Simulation summary

[PET-OMat-S (machine-learned potential)] monoclinic TaNbWCu₃ [Pm]: volume = 15 Å³ per atom
[r²SCAN] Cu6Mg3Zn4Al4Se16 [P1]: volume = 22 Å³ per atom
[PBEsol] tetragonal NbWMo₂ [P4/mmm]: bulk modulus = 268 GPa
[r²SCAN] Pt3GaB [R32], (01-12) surface: surface energy = 1.3 J/m²
[r²SCAN] tetragonal HfTiCu [I4mm]: absorption of a small sphere in water (400 to 700 nm) = 13 μm²/μm³, absorption of a small sphere in water (700 to 1350 nm) = 4.6 μm²/μm³
[r²SCAN] Sm2MnGa6 [Fm-3m]: reflectance (450 nm) = 53 %, reflectance (550 nm) = 53 %, reflectance (633 nm) = 56 %, reflectance (650 nm) = 55 %
[r2SCAN+rVV10] orthorhombic Ta₃Se₂ [Aem2]: energy above hull = 0.0 meV/atom, cohesive energy = 6.71 eV/atom, density = 11.77 g/cm³, formation energy with spin-orbit coupling = -0.626 eV/atom
[r2SCAN with HSE06 band edges] monoclinic Sr₃Ga₂P₄ [C2/c], vacancy on the Sr sublattice (V(Sr)), 8f site at (0.12, 0.37, 0.54), most favorable growth conditions for the defect (remark: further charges may be stable): formation energy with Fermi level in mid gap = 1.04 eV